DFT results

[r²SCAN] fluorite-type RaF2: isochoric heat capacity (50 K) = 22.8 J/(mol K), isochoric heat capacity (100 K) = 47.7 J/(mol K), isochoric heat capacity (200 K) = 65.7 J/(mol K), isochoric heat capacity (298 K) = 70.5 J/(mol K), isochoric heat capacity (600 K) = 73.8 J/(mol K), isochoric heat capacity (1000 K) = 74.4 J/(mol K)
[r²SCAN] defect chalcopyrite ZnGa2Se4: isochoric heat capacity (50 K) = 57.4 J/(mol K), isochoric heat capacity (100 K) = 113.4 J/(mol K), isochoric heat capacity (200 K) = 154.0 J/(mol K), isochoric heat capacity (298 K) = 164.5 J/(mol K), isochoric heat capacity (600 K) = 172.2 J/(mol K), isochoric heat capacity (1000 K) = 173.6 J/(mol K) [expt.: ZnGa2Se4 (phase not stated): heat capacity 166.6 J/(mol K) (300 K, smoothed values)]
[r²SCAN] D022 VNi3 (I4/mmm): isochoric heat capacity (50 K) = 12.0 J/(mol K), isochoric heat capacity (100 K) = 49.2 J/(mol K), isochoric heat capacity (200 K) = 82.0 J/(mol K), isochoric heat capacity (298 K) = 91.2 J/(mol K), isochoric heat capacity (600 K) = 97.6 J/(mol K), isochoric heat capacity (1000 K) = 98.8 J/(mol K)
[r²SCAN] ScNbSi2O8 (I-4m2, no. 119): isochoric heat capacity (50 K) = 12 J/(mol K), isochoric heat capacity (100 K) = 60 J/(mol K), isochoric heat capacity (200 K) = 145 J/(mol K), isochoric heat capacity (298 K) = 197 J/(mol K), isochoric heat capacity (600 K) = 262 J/(mol K), isochoric heat capacity (1000 K) = 284 J/(mol K)
[r2SCAN+U] β-BaV2(P2O7)2: isochoric heat capacity (50 K) = 50 J/(mol K), isochoric heat capacity (100 K) = 132 J/(mol K), isochoric heat capacity (200 K) = 258 J/(mol K), isochoric heat capacity (298 K) = 336 J/(mol K), isochoric heat capacity (600 K) = 449 J/(mol K), isochoric heat capacity (1000 K) = 494 J/(mol K)
[r²SCAN] HgP2 (Pna21): isochoric heat capacity (50 K) = 23.7 J/(mol K), isochoric heat capacity (100 K) = 38.7 J/(mol K), isochoric heat capacity (200 K) = 58.2 J/(mol K), isochoric heat capacity (298 K) = 66.0 J/(mol K), isochoric heat capacity (600 K) = 72.3 J/(mol K), isochoric heat capacity (1000 K) = 73.8 J/(mol K)
[r²SCAN] Sr2Mn2OSe2F2 (I4/mmm): isochoric heat capacity (50 K) = 64.8 J/(mol K), isochoric heat capacity (100 K) = 135.9 J/(mol K), isochoric heat capacity (200 K) = 190.8 J/(mol K), isochoric heat capacity (298 K) = 207.0 J/(mol K), isochoric heat capacity (600 K) = 219.6 J/(mol K), isochoric heat capacity (1000 K) = 223.2 J/(mol K)
[r2SCAN+U] CoTiF6 (R-3): isochoric heat capacity (50 K) = 30.4 J/(mol K), isochoric heat capacity (100 K) = 80.0 J/(mol K), isochoric heat capacity (200 K) = 137.6 J/(mol K), isochoric heat capacity (298 K) = 164.0 J/(mol K), isochoric heat capacity (600 K) = 188.8 J/(mol K), isochoric heat capacity (1000 K) = 195.2 J/(mol K)